Calculated properties

Task: estimate the r2SCAN result for O(N) in δ-tungsten mononitride (1 in 18) (remark: doubtful: it includes the strain energy of another functional's geometry).
Answer: substitution energy E_sub -0.6 eV

Task: estimate the r2SCAN+rVV10 result for LiICl4 (P-1).
Answer: V/N 25 Å³ per atom

Q: What does G0W0 with spin-orbit coupling give for anti-K2NiF4-type Ba4Sb2O?
A: The calculated band-gap energy is 1.3 eV.

Task: estimate the r2SCAN+U+rVV10 fit to orders result for MnCl2 (Pbcn).
Answer: spin-wave bandwidth from exchange constants fitted to magnetic orderings 16 meV, Weiss temperature θ from a fit to spin-configuration energies -132 K and spin-wave velocity vsw from exchange constants fitted to different magnetic orders 6.1 km s⁻¹
When MnCl2 (phase not stated) is measured, the Curie-Weiss temperature is -3.3 K (Curie-Weiss fit, 13.9 to 300 K).